Calculated properties

When body-centered cubic V is calculated with GGA-PBEsol, the unit cell volume is 25.88 Å³, the number of atoms in the cell is 2 and the volume per atom is 12.94 Å³.